{"compound": "hexagonal Ga2MgPt3", "space_group": "#191", "method": "r2SCAN meta-GGA", "formation energy relative to the convex hull [meV/atom]": 42, "atomisation energy per atom [eV per atom]": 4.81, "DOS at EF [per eV per atom]": 0.23, "bare electronic specific heat coefficient γ [mJ/(mol K²)]": 3.24, "density ρ [g cm⁻³]": 11.65, "heat of formation with spin-orbit effects included [eV per atom]": -0.714}
{"compound": "orthorhombic MoTa3", "space_group": "#71", "method": "r2SCAN meta-GGA", "formation energy relative to the convex hull [meV/atom]": 7, "atomisation energy per atom [eV per atom]": 7.49, "DOS at EF [per eV per atom]": 0.88, "bare electronic specific heat coefficient γ [mJ/(mol K²)]": 8.28, "density ρ [g cm⁻³]": 15.28, "heat of formation with spin-orbit effects included [eV per atom]": -0.123}